1. CuInS (Pma2, #28): rVV10 volume of the conventional unit cell 294.6 Å³, number of atoms in the cell 12, volume per atom 24.55 Å³
2. Zn3Cd2O5 (I-4m2, #119): PET-OMat-S (machine-learned potential) volume of the conventional unit cell 281.8 Å³, number of atoms in the cell 20
3. Sn2PtAc (Cmcm, #63): DFT (r2SCAN) conventional cell volume (16 atoms) 425.0 Å³
4. Pb6S5Se (P-3m1): DFT-PBEsol cell volume V (Z = 1) 313.7 Å³
5. La4Be61Si6 (P321): DFT (r2SCAN) volume of the unit cell (71 atoms) 723.5 Å³, volume per atom 10.19 Å³
6. rock-salt SrSe (Fm-3m): DFT (LDA) volume of the conventional unit cell 230.9 Å³, number of formula units Z 4, volume per atom 28.86 Å³
7. Cu4IrNb (F-43m, #216): DFT-PBEsol unit cell volume (24 atoms) 299.3 Å³, volume per atom 12.47 Å³
8. In2RhMg (Fm-3m, #225): r2SCAN+rVV10 volume of the unit cell (Z = 4) 287.5 Å³
9. Al5InAs3P3 (P3m1, #156): DFT-PBEsol unit cell volume (12 atoms) 268.9 Å³
10. AlScSi (I4_1md, #109): DFT-PBEsol unit cell volume (12 atoms) 216.4 Å³
11. Ag2BaSiS2Te2 (C2, #5): hybrid DFT (HSE06) volume of the unit cell 449.3 Å³, number of atoms in the cell 16, volume per atom 28.08 Å³
12. BaThO3 (Pnma): DFT (r2SCAN) volume of the unit cell 365.8 Å³, number of formula units Z 4
13. B2 AuMn: DFT-PBE volume of the unit cell (Z = 1) 32.92 Å³
14. CdHg3SeTe3 (Pmm2, #25): PET-MAD-S 1.6+D3(BJ) (machine-learned potential) unit cell volume 266.4 Å³, number of formula units Z 1
15. W2Si (P4_2/mnm, #136): DFT (r2SCAN) cell volume V (Z = 10) 434.4 Å³
16. tungsten mononitride (WN) (Pnma, #62): TPSS cell volume V (Z = 4) 81.16 Å³, volume per atom 10.14 Å³